Computed values

ScPd2O4 in I41/a, #88; r2SCAN; absorption cross section per unit volume of a small sphere in water from 400 to 700 nm: 6.8 μm²/μm³; absorption cross section per unit volume of a small sphere in water from 700 to 1350 nm: 13 μm²/μm³